CaLaGaAl in F-43m
functional: DFT (r2SCAN)
avg. Bader vol. (Ca): 14.8 Å3
avg. Bader vol. (La): 25.6 Å3
avg. Bader vol. (Ga): 31.6 Å3
avg. Bader vol. (Al): 32.9 Å3

rhombohedral BaIr3Si7 in R-3c
functional: DFT (r2SCAN)
avg. Bader vol. (Ba): 19.5 Å3
avg. Bader vol. (Ir): 21.4 Å3
avg. Bader vol. (Si): 13.4 Å3

triclinic CaCrP2O7 in P-1
functional: r²SCAN+U
avg. Bader vol. (Ca): 12.1 Å3
avg. Bader vol. (Cr): 12.5 Å3
avg. Bader vol. (P): 2.8 Å3
avg. Bader vol. (O): 14.9 Å3

monoclinic K2V8O21 in C2/m
functional: DFT (r2SCAN)
avg. Bader vol. (K): 19.5 Å3
avg. Bader vol. (V): 6.7 Å3
avg. Bader vol. (O): 14.2 Å3

Ac2TiP2N6 in R-3m
functional: DFT (r2SCAN)
avg. Bader vol. (Ac): 21.2 Å3
avg. Bader vol. (Ti): 7.2 Å3
avg. Bader vol. (P): 5.3 Å3
avg. Bader vol. (N): 14.1 Å3

Ba2PdPt3Bi4 in P-4m2
functional: r²SCAN+rVV10
avg. Bader vol. (Ba): 26.6 Å3
avg. Bader vol. (Pd): 22.6 Å3
avg. Bader vol. (Pt): 26.9 Å3
avg. Bader vol. (Bi): 25.9 Å3

rhombohedral Ba6NiPdAu2 in R3
functional: DFT (r2SCAN)
avg. Bader vol. (Ba): 38.4 Å3
avg. Bader vol. (Ni): 41.1 Å3
avg. Bader vol. (Pd): 45.0 Å3
avg. Bader vol. (Au): 48.5 Å3

tetragonal ScRuSn in I4/mmm
functional: DFT (r2SCAN)
avg. Bader vol. (Sc): 11.8 Å3
avg. Bader vol. (Ru): 20.0 Å3
avg. Bader vol. (Sn): 29.2 Å3

triclinic Cu5Au4Al in P-1
functional: DFT (r2SCAN)
avg. Bader vol. (Cu): 11.6 Å3
avg. Bader vol. (Au): 19.4 Å3
avg. Bader vol. (Al): 6.7 Å3

monoclinic Rb2Tl2SnBr6 in C2/m
functional: r²SCAN+rVV10
avg. Bader vol. (Rb): 28.8 Å3
avg. Bader vol. (Tl): 33.6 Å3
avg. Bader vol. (Sn): 23.8 Å3
avg. Bader vol. (Br): 41.8 Å3

Tl2TeS3 in Pnma
functional: r²SCAN+rVV10
avg. Bader vol. (Tl): 28.9 Å3
avg. Bader vol. (Te): 23.1 Å3
avg. Bader vol. (S): 27.4 Å3

hexagonal La6AuIn2 in P-62m
functional: DFT (r2SCAN)
avg. Bader vol. (La): 30.1 Å3
avg. Bader vol. (Au): 34.3 Å3
avg. Bader vol. (In): 40.0 Å3